Simulation summary

Ga2GeO5 (Pnnm)
functional: an estimate of the branch point (r2SCAN)
charge neutrality level above the VBM: 3.12 eV